DFT results

## amorphous Ge29As14Sb6Te51
r²SCAN with HSE06's shift results
remark: a learned potential made the glass
refractive index at 1550 nm: 4.483

## C₇H₁₈N₂ (space group Cmc2₁, No. 36)
r²SCAN+rVV10 results
energy above hull: 59 meV/atom
cohesive energy: 4.10 eV/atom
density: 1.12 g/cm³

## V₆PdGa (space group Pm3̄, No. 200)
r2SCAN meta-GGA results
remark: With all its spins parallel, the crystal lies 14 meV per spin above this order in r2SCAN, which is far less than in the model. So its spins don't follow the model, and none of these values can be relied on
Curie Weiss temperature: 11 K

## Au2GaBi2 (space group C2/m)
r2SCAN meta-GGA results
field gradient Vzz (Ga): 4.31 ×10²¹ V/m²
field gradient's asymmetry (Ga): 0.73
quadrupole coupling size (Ga): 17.8 MHz
highest NQR line (Ga): 9.67 MHz

## Cu₂Ga₃ (space group C2/c, No. 15)
r2SCAN meta-GGA results
colour CIELAB (L*): 88
colour CIELAB (a*): 1
colour CIELAB (b*): -2
colour CIELAB (C*): 2

## NbAg₂Au₈ (space group C2/m, No. 12)
r2SCAN meta-GGA results
field gradient Vzz (Nb): 2.28 ×10²¹ V/m²
field gradient's asymmetry (Nb): 0.44
quadrupole coupling size (Nb): 17.6 MHz
highest NQR line (Nb): 2.89 MHz
field gradient Vzz (Ag): -1.11 ×10²¹ V/m²

## lead sesquioxide (Pb₂O₃) (space group P2₁/c, No. 14)
HSE06 with spin-orbit coupling where it matters, over all directions results
electron effective mass: 1.25 electron masses

## MgHe₂TiF₆ (space group Fm3̄m, No. 225)
r²SCAN+D3(BJ) results
remark: doubtful
hole mass (harmonic mean over directions): 3.076 m_e